Computed values

Na4AgPd3O8 (C2/m)
functional: DFT-HSE06
max abs(m) in Ag atomic spheres: 0.46 μ_B
max abs(m) in O atomic spheres: 0.13 μ_B

Ca<sub>3</sub>CoRhO<sub>6</sub> (C2/c)
functional: DFT-HSE06
max abs(m) in Co atomic spheres: 2.69 μ_B
max abs(m) in Rh atomic spheres: 0.53 μ_B
max abs(m) in O atomic spheres: 0.10 μ_B
experimental value: Ca3CoRhO6 (R-3c): ordered moment = 3.7 μB (for Co, along c, ordered trigonal prismatic Co site, neutron diffraction)

Sc<sub>2</sub>AlMoO<sub>6</sub> (R3)
functional: DFT-HSE06
max abs(m) in Mo atomic spheres: 1.65 μ_B

Fr<sub>2</sub>RbMnO<sub>4</sub> (Imm2)
functional: DFT-HSE06
max abs(m) in Mn atomic spheres: 1.58 μ_B

Co(SO<sub>4</sub>)<sub>2</sub> (P1)
functional: DFT-HSE06
max abs(m) in Co atomic spheres: 3.08 μ_B
max abs(m) in O atomic spheres: 0.49 μ_B

CsBa(CO<sub>3</sub>)<sub>2</sub> (C2/c)
functional: DFT-HSE06
max abs(m) in O atomic spheres: 0.11 μ_B

Ag<sub>3</sub>CdF<sub>7</sub> (Cm)
functional: DFT-HSE06
max abs(m) in Ag atomic spheres: 0.57 μ_B
max abs(m) in F atomic spheres: 0.14 μ_B

InCrTaO6 (P42nm)
functional: DFT-HSE06
max abs(m) in Cr atomic spheres: 1.74 μ_B

osmium oxypentafluoride (Pnma)
functional: DFT-HSE06
max abs(m) in Os atomic spheres: 0.40 μ_B
max abs(m) in O atomic spheres: 0.12 μ_B

CsRb<sub>2</sub>U<sub>2</sub>O<sub>7</sub> (Cmcm)
functional: DFT-HSE06
max abs(m) in U atomic spheres: 0.83 μ_B

LaNiPuO<sub>6</sub> (P-31c)
functional: DFT-HSE06
max abs(m) in Ni atomic spheres: 1.70 μ_B
max abs(m) in Pu atomic spheres: 1.34 μ_B
max abs(m) in O atomic spheres: 0.14 μ_B

SrCuRuO<sub>6</sub> (C2)
functional: DFT-HSE06
max abs(m) in Ru atomic spheres: 0.42 μ_B

Sr<sub>2</sub>VO(AsO<sub>4</sub>)<sub>2</sub> (Cc)
functional: DFT-HSE06
max abs(m) in V atomic spheres: 0.73 μ_B

Fe2OF3 (Amm2)
functional: DFT-HSE06
max abs(m) in Fe atomic spheres: 3.97 μ_B
max abs(m) in O atomic spheres: 0.27 μ_B

BeInVF6 (P1)
functional: DFT-HSE06
max abs(m) in V atomic spheres: 1.49 μ_B

NaCuAsO<sub>4</sub> (P2<sub>1</sub>/c)
functional: DFT-HSE06
max abs(m) in Cu atomic spheres: 0.78 μ_B